DFT results

[PBEsol] Pd4MgAl3 in Im-3m: unit cell volume (Z = 2) = 229.9 Å³
[MACE-MPA-0 (machine-learned potential)] Cu2HgSnS4 in I-42m: conventional cell volume = 351.4 Å³, number of atoms in the cell = 16
[PET-OMAD-S (machine-learned potential)] Sn2CSi5 in Cm: unit cell volume (16 atoms) = 326.9 Å³, volume per atom = 20.43 Å³
[r2SCAN] Am2CuRbS4 in Cmcm, orthorhombic: volume of the unit cell = 783.7 Å³, number of formula units Z = 4
[r²SCAN+rVV10] La4O in Pm-3m, cubic: volume of the conventional unit cell (5 atoms) = 138.0 Å³
[HISS] ferroelectric LiNbO3: unit-cell volume (hexagonal axes) = 311.7 Å³, number of formula units Z = 6
[HSE06] O6Sr2UZn in Fm-3m, cubic: unit-cell volume (40 atoms) = 559.4 Å³, volume per atom = 13.99 Å³
[PBE] Ge2Sr in P-3m1, trigonal: unit cell volume = 78.09 Å³, number of formula units Z = 1
[PBE] MnNbSi in P-62m, hexagonal: cell volume V = 124.1 Å³, number of atoms in the cell = 9, volume per atom = 13.79 Å³
[HSE12] Sb2Sc3Te in P-3m1, trigonal: unit cell volume = 151.1 Å³, number of atoms in the cell = 6, volume per atom = 25.18 Å³
[optB86b-vdW] Ga4P3As in Amm2: unit cell volume = 337.8 Å³, number of formula units Z = 2, volume per atom = 21.11 Å³
[PBEsol] Si4TaW in Cmme, orthorhombic: unit cell volume (24 atoms) = 332.3 Å³
[HSE06] CuNi2Sn in Pmmm, orthorhombic: unit cell volume = 209.0 Å³, number of atoms in the cell = 16
[rev-vdW-DF2] TeSe2 in P41212: volume of the unit cell (Z = 4) = 363.2 Å³
[r²SCAN+rVV10] C15H15CuNO5 in P21: unit-cell volume (74 atoms) = 674.1 Å³
[PET-OMat-S+D3(BJ) (machine-learned potential)] Ag2BaS2Se2Sn in C2, monoclinic: volume of the unit cell = 417.8 Å³, number of atoms in the cell = 16